DFT results

[the Bethe-Salpeter equation (on r2SCAN's bands)] MgNa2H4 (I4/mmm, #139): ΔE_ST = 332.8 meV, S_1 exciton binding energy (BSE) = 0.970 eV, energy of the first non-dark singlet exciton relative to the lowest singlet = 262 meV
[the Bethe-Salpeter equation (on r2SCAN's bands)] SnInF3 (Cm, #8): ΔE_ST = 966.6 meV, S_1 exciton binding energy (BSE) = 0.570 eV, energy of the first bright exciton relative to the lowest singlet exciton = 0.000 meV